DFT results

According to mBEEF, Li<sub>3</sub>Sr<sub>3</sub>P<sub>2</sub>Sb (P-62m, hexagonal) has a cell volume V (Z = 1) of 215.0 Å³ and a volume per atom of 23.89 Å³.

According to PET-OMat-S (machine-learned potential), CdTi4SnC2 (P-6m2) has a cell volume V (Z = 1) of 121.2 Å³.

At the MACE-MPA-0 (machine-learned potential) level, InScGaAlO<sub>6</sub> (Cm, monoclinic) shows a cell volume V (20 atoms) of 243.7 Å³.

At the PBE+D3 level, CdHgSe<sub>2</sub> (P-4m2, tetragonal) shows a cell volume V (4 atoms) of 116.9 Å³.

According to r2SCAN meta-GGA, ZrNiZn<sub>11</sub> (C2/m, monoclinic) has a cell volume V (26 atoms) of 368.9 Å³ and a volume per atom of 14.19 Å³.

At the PET-OMat-S (machine-learned potential) level, Co<sub>4</sub>NiCu<sub>3</sub> (R-3m, rhombohedral) shows a cell volume V (hexagonal axes) of 268.1 Å³ and a number of formula units Z of 3.

According to PBE+D3(BJ), SnSSe (P2<sub>1</sub>/m, monoclinic) has a cell volume V of 144.5 Å³ and a number of formula units Z of 2.

At the r2SCAN meta-GGA level, EuCrO<sub>4</sub>(OH) (P2<sub>1</sub>/c, monoclinic) shows a cell volume V (64 atoms) of 798.1 Å³ and a volume per atom of 12.47 Å³.

At the MACE-MPA-0 (machine-learned potential) level, K<sub>4</sub>ZnAsP (R3m, rhombohedral) shows a cell volume V (hexagonal axes) of 750.3 Å³ and a number of formula units Z of 3.

At the r2SCAN meta-GGA level, Ba<sub>3</sub>Sc<sub>4</sub>O<sub>9</sub> (I4/mmm, tetragonal) shows a cell volume V of 489.9 Å³ and a number of atoms in the cell of 32.

At the r2SCAN meta-GGA level, Ba<sub>2</sub>Cu<sub>3</sub>Si (P6/mmm, hexagonal) shows a cell volume V (12 atoms) of 300.6 Å³ and a volume per atom of 25.05 Å³.

According to SevenNet-0 (machine-learned potential), Ba<sub>3</sub>TaZr<sub>2</sub>O<sub>9</sub> (P4/mmm, tetragonal) has a cell volume V (Z = 1) of 225.0 Å³.

At the r2SCAN meta-GGA level, BiZnCl<sub>4</sub> (P4/nnc, tetragonal) shows a cell volume V (Z = 4) of 684.7 Å³.

According to r2SCAN meta-GGA, ScZrAl (P4/nmm, tetragonal) has a cell volume V (Z = 2) of 125.9 Å³ and a volume per atom of 20.98 Å³.

According to PET-OMat-S (machine-learned potential), BaCaMg<sub>2</sub>P<sub>2</sub>H<sub>2</sub> (Imma, orthorhombic) has a cell volume V of 644.4 Å³ and a number of formula units Z of 4.

At the r2SCAN meta-GGA level, Cr3Si-type Nb<sub>3</sub>Sb shows a cell volume V of 147.2 Å³, a number of formula units Z of 2 and a volume per atom of 18.41 Å³.

At the r²SCAN+D3(BJ) level, K<sub>2</sub>CdGeO<sub>4</sub> (I-4, tetragonal) shows a cell volume V of 259.9 Å³ and a number of atoms in the cell of 16.

According to r2SCAN meta-GGA, Au<sub>3</sub>Cu<sub>2</sub>Zn<sub>3</sub> (P-62m, hexagonal) has a cell volume V (Z = 1) of 122.2 Å³ and a volume per atom of 15.27 Å³.

According to r2SCAN meta-GGA, V<sub>3</sub>CoB<sub>4</sub> (Pmm2, orthorhombic) has a cell volume V of 69.84 Å³ and a number of atoms in the cell of 8.

According to HSE06 hybrid DFT, AlGa3AsSb3 (Pmm2) has a cell volume V of 219.0 Å³ and a number of atoms in the cell of 8.

According to r2SCAN meta-GGA, Li14Mn2O9 (P-3) has a cell volume V of 232.0 Å³, a number of formula units Z of 1 and a volume per atom of 9.280 Å³.

At the PET-OMat-S (machine-learned potential) level, NiFe (R-3m, rhombohedral) shows a cell volume V (hexagonal axes, Z = 3) of 62.12 Å³ and a volume per atom of 10.35 Å³.

At the rev-vdW-DF2 level, hexagonal antiperovskite Ba3NSb (P63/mmc) shows a cell volume V of 340.3 Å³ and a number of atoms in the cell of 10.

According to PET-OMat-S (machine-learned potential), Ag2FeO2 (R-3m) (remark: doubtful: it relaxed to a cell whose proportions differ from the given one's by over 8%) has a cell volume V (hexagonal axes) of 184.9 Å³ and a number of formula units Z of 3.